Ca2La2Pt3 (R-3m) was studied in r²SCAN, where its wavelength (dip in reflectance) equals 610 nm and its reflectance (dip in reflectance) equals 35 %.

Within r²SCAN, monoclinic Co₂Rh₂Ir₃ intermetallic (C2/m, #12) is found to have a log moment slope with log volume of 1.25 and a hydrostatic bulk modulus of 285 GPa.

cubic SrLaCdIn intermetallic (F4̄3m, #216) was studied in PBEsol, where its density of states within about 0.2 eV of the Fermi level equals 0.711 states/eV per atom, its mean Fermi velocity equals 3.322 10⁵ m/s, its shear modulus (Hill average) equals 22.71 GPa, its Young's modulus (Hill average) equals 57.62 GPa, its elastic constant C11 equals 59.66 GPa and its elastic constant C12 equals 32.43 GPa.

cubic potassium tantalum niobium oxide K₄Ta₃NbO₁₂ (Im3̄m, #229) was studied in r²SCAN (remark: doubtful: two programs disagree under PBEsol), where its lowest optical phonon at the zone centre (negative if imaginary) equals -109.2 cm⁻¹.

Within r²SCAN, a (101) slab of tetragonal CaLaMgZn intermetallic (P4mm, #99) (terminated by La over Zn and, on the other side, terminated by Mg over Ca) is found to have a mean surface energy of 0.87 J/m² and a mean tensile surface stress averaged over directions of 0.4 N/m.

monoclinic Ga₂InAlP₃Sb (Pm, #6) was studied in r2SCAN-L (remark: doubtful: it includes the strain energy of another functional's geometry), where its energy of mixing from In2Ga2P3Sb and Al2Ga2P3Sb in the R3m structure equals -3.432 meV/atom.

Rh(001) deposited on LaInO₃(001) was studied in r2SCAN+rVV10 (remark: this method failed a lab check: a work of adhesion's change between two substrates), where its work of separation equals 2.16 J/m², its work of adhesion (at most twice the metal's surface energy) equals 2.16 J/m² and its contact angle equals 107 degrees.

Within r2SCAN+U, trigonal silver chromium oxide Ag₂CrO₂ (P3̄m1, #164) is found to have a bulk modulus of 140 GPa.

Within HSE06 + spin-orbit coupling, electrons as charge carriers in tetragonal zinc antimonate (P4₂/mnm, #136) is found to have a highest power factor over relaxation time (300 K) of 2.1 ×10¹⁰ W/(m K² s), a highest power factor over relaxation time (600 K) of 5.9 ×10¹⁰ W/(m K² s) and a highest power factor over relaxation time (900 K) of 11 ×10¹⁰ W/(m K² s).

the PdTe(101̄0) (P6₃/mmc)/CuBS₂(110) (I4̄2d) interface was studied in r2SCAN+rVV10, where its shortest distance across equals 2.63 Å and its interface dipole equals 0.17 eV.

Within r2SCAN with HSE06 band edges, interstitial H in AgPS (Pnma) (in the growth that favours it most) is found to have a formation energy with Fermi level at valence band top (charge +1) of 1.09 eV and a formation energy with Fermi level at valence band top (charge -1) of 2.22 eV.

Within HSE06, beryllium diffusing interstitially in boron nitride (zinc-blende, +2 charge state) (remark: this method missed its lab check) is found to have a migration barrier (in all three dimensions) of 1.94 eV.

Within r2SCAN+rVV10, tetragonal MgBiO₂F (P4mm, #99) (temperature: 300 K) is found to have a median free path (heat carriers) of 70 nm, a median speed (heat carriers) of 2.4 km/s and a median lifetime (heat carriers) of 26 ps.

Within PBE0, titanium incorporated on the hafnium sublattice adjacent to magnesium incorporated on the hafnium sublattice (Ti_Hf–Mg_Hf) in HZO (Pc, #7) (chemically ordered alloy) is found to have a binding energy (positive if they attract) (Mg_Hf(-2) + Ti_Hf(0) → Mg_Hf–Ti_Hf(-2)) of 0.20 eV, a binding energy (positive if they attract) (Mg_Hf(-2) + Ti_Hf(-1) → Mg_Hf–Ti_Hf(-3)) of -0.22 eV and a binding energy (positive if they attract) (Mg_Hf(-2) + Ti_Hf(-2) → Mg_Hf–Ti_Hf(-4)) of -0.52 eV.

Ta(110) deposited on Sr-ended SrZrO₃(101) was studied in r2SCAN+rVV10 (remark: this method failed a lab check: a work of adhesion's change between two substrates), where its work of separation equals 1.43 J/m², its work of adhesion (at most twice the metal's surface energy) equals 1.43 J/m² and its contact angle equals 120 degrees.

Within r2SCAN+D3(BJ), SnZr2Se3S3 (P1) is found to have an energy of formation of -1.27 eV/atom.